Simulation summary

[r²SCAN] Ca2ZnAs2 (Cmc21): electron Fröhlich parameter αe = 0.714, binding energy of the electron polaron = 21 meV, e⁻ polaron eff. mass = 0.40 m0, Fröhlich coupling constant α for holes = 0.727, polaron binding energy for holes = 21 meV, hole effective mass including the polaron correction = 0.44 m0
[HSE06] bixbyite In2O3 (Ia-3), Ga on In's site next to interstitial F (remark: Ga_In–F_i can rearrange into a lower defect): spin magnetic moment in the 0 charge state = 1 μB, spin magnetic moment in the -1 charge state = 0 μB
[r²SCAN] Fe2NbGe (Fm-3m): bulk modulus K = 175 GPa
[r2SCAN+rVV10] hcp Os (10-11) grown on δ-Ni2Si (100), coincidence cell 2: ideal work of separation = 4.67 J m⁻², smallest cross-interface atomic separation = 2.33 Å, Φ(Os) − Φ(Ni2Si) = 0.804 eV
[r²SCAN] Fe2TiGa (Fm-3m): reflectance at a wavelength of 450 nm = 45 %, reflectance at a wavelength of 550 nm = 52 %, reflectance at a wavelength of 633 nm = 57 %, reflectance at a wavelength of 650 nm = 57 %
[r²SCAN] Y2Cu2Ga (C2/c): average QTAIM atomic volume of Y = 16.7 Å3, average QTAIM atomic volume of Cu = 20.2 Å3, average QTAIM atomic volume of Ga = 23.8 Å3
[r²SCAN] Y(SeO3)F (P21/m), neutral missing Se atom, Se-rich conditions: net moment change = 0.0 μB
[r²SCAN] Ag3RhF7 (Cm): Bader partial charge averaged over Ag sites = 0.91 e, Bader partial charge averaged over Rh sites = 1.78 e, Bader partial charge averaged over F sites = -0.65 e
[mBJ] Ga2Al3N5 (Imm2): CBM effective mass = 0.30 m0
[r²SCAN] Sc6TeO12 (R-3): largest eigenvalue of κ_lat (r2SCAN, phonon BTE, T = 300 K) = 9.27 W/(m K)
[PBEsol] CsRbK4Te2H2 (I4/mmm): cell volume per atom = 32 Å3/atom
[r²SCAN] Zr2AuN (Cmcm): Zr–N nearest-neighbor distance = 2.25 Å, Au–Au nearest-neighbor distance = 2.78 Å
[r2SCAN+rVV10 shifted to the HSE06 gap] BaSb2S4 (Cc): n(0) = 2.74, ε∞ = 7.51, RI at 589 nm = 3.05, birefringence Δn at long wavelengths = 0.088, birefringence (λ = 589 nm) = 0.169, direct absorption edge (α = 1 μm⁻¹) = 2.57 eV
[r²SCAN] CaCo2Ge2 (I4/mmm): formation energy from the elements = -0.4 eV atom⁻¹
[PBEsol] TaRuCo (P63/mmc), at a pressure of 9 GPa: cell volume per atom = 13 Å3/atom
[r²SCAN] YMg4Ga2 (P42/mnm): Mg–Ga nearest-neighbor distance = 2.73 Å, Y–Ga nearest-neighbor distance = 3.18 Å
[r2SCAN+U+rVV10] Cu3(SeO3)2Cl2 (C2/m): E above hull = 6 meV atom⁻¹, density ρ = 4.41 g/cm3
[HSE06] α-quartz GeO2 (P3121), Si on Ge's site next to a vacancy of O: binding energy (Si_Ge⁰ + v_O⁰ → (Si_Ge–v_O)⁰, isolated defects minus complex) = -1.02 eV
[SOGGA] LaBiH2I4 (C2/m) (remark: doubtful: it includes the strain energy of another functional's geometry): formation energy from the elements = -0.9 eV atom⁻¹
[r2SCAN+U] Ba2VOF6 (Cc): electron effective mass along [001] = 1.2 m0
[PBEsol] Ba2Al4Si3Ge (P-4m2): DOS within ~0.4 eV of EF = 0.349 states/eV per atom
[vdW-DF2] rock-salt EuSe (Fm-3m): shear modulus of a randomly oriented polycrystal = 28.7 GPa, effective isotropic Young modulus Y = 69.7 GPa, isotropic Poisson's ratio = 0.213, elastic modulus C11 = 99.2 GPa, elastic modulus C12 = 11.1 GPa, elastic modulus C13 = 11.1 GPa; vs observed: C11 116 GPa (cubic, 77 K), C12 12 GPa (cubic, 77 K)
[HSEsol] BaZnF4 (Cmc21): bulk modulus K = 65 GPa
[r²SCAN] Y2O2Se (P63/mmc): elastic tensor component C11 = 197 GPa, elastic tensor component C12 = 86.7 GPa, elastic tensor component C13 = 71.1 GPa, elastic tensor component C33 = 219 GPa, elastic tensor component C44 = 72.5 GPa